First-principles data

Formula & Space group & Case & Theory & Result \\
\hline
orthorhombic Mg$_{3}$Rb$_{4}$H$_{10}$ & Cmce & H$_\text{i}$, in equilibrium with the phases into which the crystal would decompose & r2SCAN with HSE06 band edges & formation energy with Fermi level at valence band top (charge +1) -0.86 eV; formation energy with Fermi level at valence band top (charge 0) 1.98 eV; formation energy with Fermi level at valence band top (charge -1) 4.47 eV \\
tetragonal TiMgCu$_{2}$S$_{4}$ & I$\bar{4}$2m & Ti$_\text{Mg}$, in the growth that favours it most & r2SCAN with HSE06 band edges & formation energy with Fermi level at valence band top (charge +2) -0.28 eV; formation energy with Fermi level at valence band top (charge +1) 0.45 eV; formation energy with Fermi level at valence band top (charge 0) 1.98 eV; formation energy with Fermi level at valence band top (charge -1) 3.86 eV; formation energy with Fermi level at valence band top (charge -2) 6.18 eV \\
tetragonal InCuTe$_{2}$ & I$\bar{4}$2d & Tm$_\text{In}$, in the growth that favours it most & r2SCAN+rVV10 with HSE06 band edges & formation energy with Fermi level at valence band top (charge 0) 1.18 eV \\
triclinic In$_{2}$ZnTeSe$_{3}$ & P1 & Se$_\text{Te}$, in the growth that favours it most & r2SCAN+rVV10 with HSE06 band edges & formation energy with Fermi level at valence band top (charge 0) -0.02 eV \\
orthorhombic SnAg$_{2}$Se$_{2}$S & Cmc2$_{1}$ & Al$_\text{Sn}$, in the growth that favours it most & r2SCAN+rVV10 with HSE06 band edges & formation energy with Fermi level at valence band top (charge 0) 0.81 eV; formation energy with Fermi level at valence band top (charge -1) 1.00 eV \\
tetragonal ZnCN$_{2}$ & I$\bar{4}$2d & Er$_\text{Zn}$, in equilibrium with the phases into which the crystal would decompose & r2SCAN with HSE06 band edges & formation energy with Fermi level at valence band top (charge +1) -1.07 eV; formation energy with Fermi level at valence band top (charge 0) 2.67 eV; formation energy with Fermi level at valence band top (charge -1) 6.01 eV \\
hafnon (HfSiO$_{4}$) & - & Al$_\text{i}$, in the growth that favours it most & r2SCAN with HSE06 band edges & formation energy with Fermi level at valence band top (charge +3) -8.23 eV; formation energy with Fermi level at valence band top (charge +2) -2.63 eV; formation energy with Fermi level at valence band top (charge 0) 7.66 eV \\
orthorhombic AlInN$_{2}$ & Pna2$_{1}$ & Al$_\text{In}$, in equilibrium with the phases into which the crystal would decompose & r2SCAN with HSE06 band edges & formation energy with Fermi level at valence band top (charge 0) 0.40 eV \\